First-principles data

crystal & symmetry & system & theory & remark & result & observed \\
\hline
BaBi2 & P21/m & - & r2SCAN+rVV10 & - & permittivity at 633 nm (ε1) 8.9; permittivity at 633 nm (ε2) 19 & - \\
AsOF$_{3}$ & P1, #1 & - & r2SCAN and r2SCAN+rVV10 & signs depend on the cell's orientation & Pockels coefficient (r23) 0.15 pm/V; Pockels coefficient (r52) -0.14 pm/V; Pockels coefficient (r41) -0.14 pm/V; Pockels coefficient (r32) 0.10 pm/V; Pockels coefficient (r62) -0.07 pm/V; Pockels coefficient (r43) 0.06 pm/V & - \\
Rh2TeO6 & P42/mnm & electrons & r2SCAN + SOC & The undoped crystal's own electrons and holes change the coefficient by 10 μV/K or more up to 10²⁰ per cm³ at 300 K, up to 10²⁰ at 600 K and up to 10²¹ at 900 K, and the second set's often at heavier doping and lower temperature too. Those values hang on the gap, and on giving electrons and holes the same relaxation time. r2SCAN usually makes a gap too narrow. HSE06 gives these bands a gap of 1.50 eV & highest power factor over relaxation time (300 K) 18 ×10¹⁰ W/(m K² s); highest power factor over relaxation time (600 K) 39 ×10¹⁰ W/(m K² s); highest power factor over relaxation time (900 K) 53 ×10¹⁰ W/(m K² s) & - \\
NiSi$_{2}$ & Fm$\bar{3}$m, #225 & +2.4% (111) biaxial strain & r2SCAN & - & lowest optical phonon at the zone centre (negative if imaginary) 284.3 cm⁻¹; resistivity from phonons at 300 K (in the basal plane) 11.35 μΩ cm; resistivity from phonons at 300 K (along c) 12.42 μΩ cm; electron-phonon coupling constant λ 0.284; electrons' mean free path at 300 K 13.08 nm & unstrained NiSi2 (Fm-3m): resistivity = 50 μΩ cm, resistivity = 50 μΩ cm (approximate) \\
Ca12Al14O33 & I-4 & holes & r2SCAN + SOC & The holes are so heavy that they may hop rather than move in bands, which the calculation assumes & Seebeck coefficient at 900 K (doping 1e+18 per cm³) 730 μV/K; Seebeck coefficient at 900 K (doping 1e+19 per cm³) 531 μV/K; Seebeck coefficient at 900 K (doping 1e+20 per cm³) 331 μV/K & - \\
HfO$_{2}$(001) (Pbca) grown on Bi$_{12}$SiO$_{20}$(100) & - & - & r2SCAN+rVV10 & - & work of separation 1.65 J/m²; shortest distance across 2.00 Å & - \\
Mn$_{2}$S$_{3}$ & R$\bar{3}$, #148 & - & r2SCAN & metallic, and in good metals electrons carry most of the heat & bulk over shear modulus 1.69; longitudinal sound speed 4.92 km/s; transverse sound speed 2.83 km/s; mean sound speed 3.14 km/s; Debye temperature 354 K; minimum lattice thermal conductivity 0.84 W/(m K) & - \\
Ga$_{2}$Si$_{2}$O$_{7}$ & P2$_{1}$/c, #14 & - & r2SCAN & - & highest phonon frequency 1236 cm-1; highest longitudinal phonon frequency at gamma 1236 cm-1; mean phonon frequency 486 cm-1; Debye temperature of the mean phonon frequency 933 K; widest phonon gap 93 cm-1; zero point energy 90.4 meV/atom & - \\